Simulation summary

Sc2Ag3 (I4/mmm), neutral Sc monovacancy, 25 atoms/cell by r2SCAN -> mean outward shift of the defect site's first shell of neighbours -0.012 Å, largest shift of a host atom 0.228 Å
ordered Hf0.75Zr0.25N (R3m), neutral Hf monovacancy (site 1 of 3), 32 atoms/cell by r2SCAN -> mean outward shift of the defect site's first shell of neighbours 0.162 Å, largest shift of a host atom 0.211 Å
ScAsO3 (R3m), neutral Sc monovacancy, 35 atoms/cell by r2SCAN -> mean outward shift of the defect site's first shell of neighbours -0.247 Å, largest shift of a host atom 2.184 Å
TaNbMo6 (P4/mmm), neutral Ta-on-Nb antisite, 32-atom cell by r2SCAN -> mean outward shift of the defect site's first shell of neighbours 0.003 Å, largest shift of a host atom 0.005 Å
Sc3Ru2Ir (P4/mmm), neutral Ru vacancy, 24-atom cell by r2SCAN -> mean outward shift of the defect site's first shell of neighbours 0.014 Å, largest shift of a host atom 0.029 Å
SnSSe (R3m), neutral S vacancy (site 1 of 2), 24-atom cell by r2SCAN -> mean outward shift of the defect site's first shell of neighbours 0.071 Å, largest shift of a host atom 0.575 Å
Y3Sc2InN6 (P-3m1), neutral Y on the Sc site, 36 atoms/cell by r2SCAN -> mean outward shift of the defect site's first shell of neighbours 0.072 Å, largest shift of a host atom 0.084 Å
ScRhNi4 (F-43m), neutral Sc monovacancy, 24 atoms/cell by r2SCAN -> mean outward shift of the defect site's first shell of neighbours -0.032 Å, largest shift of a host atom 0.057 Å
Mo2S2SeTe (P3m1), neutral Se on the Mo site (next to 3 S and 3 Te), 24 atoms/cell by r2SCAN+D3(BJ) -> mean outward shift of the defect site's first shell of neighbours 0.149 Å, largest shift of a host atom 0.205 Å
NaSO2Br (P21/m), neutral Na monovacancy, 30 atoms/cell by PBEsol -> mean outward shift of the defect site's first shell of neighbours 0.089 Å, largest shift of a host atom 0.236 Å
YMnAlS4 (Imma), neutral Y on the Mn site, 28 atoms/cell by PBEsol (remark: not the ground state) -> mean outward shift of the defect site's first shell of neighbours 0.117 Å, largest shift of a host atom 0.138 Å
Ga7AlAs2Sb6 (Cm), neutral As vacancy (next to 4 Ga), 32-atom cell by r2SCAN -> mean outward shift of the defect site's first shell of neighbours -0.180 Å, largest shift of a host atom 0.716 Å
MnCo3B2 (Fmm2), neutral Co on the B site, 36 atoms/cell by PBEsol -> mean outward shift of the defect site's first shell of neighbours 0.091 Å, largest shift of a host atom 0.144 Å
Pd2NiTe6 (P-31m), neutral Pd monovacancy, 27 atoms/cell by r2SCAN -> mean outward shift of the defect site's first shell of neighbours 0.224 Å, largest shift of a host atom 0.226 Å
RuRh2NiAl4 (Amm2), neutral Ni on the Rh site (site 1 of 2), 32 atoms/cell by r2SCAN -> mean outward shift of the defect site's first shell of neighbours -0.026 Å, largest shift of a host atom 0.043 Å